{"formula": "orthorhombic BaMg2Au", "sg": "#63", "xc": "r2SCAN", "C11 [GPa]": 57.2, "C12 [GPa]": 23.4, "C13 [GPa]": 31.9, "C22 [GPa]": 36.8, "C23 [GPa]": 17.4, "C33 [GPa]": 62.1}
{"formula": "monoclinic Sc6GeTe5", "sg": "#12", "xc": "r2SCAN", "C44 [GPa]": 47.9, "C55 [GPa]": 47.5, "C66 [GPa]": 37.3, "C15 [GPa]": -12.4, "C25 [GPa]": 11.8, "C35 [GPa]": 0.9}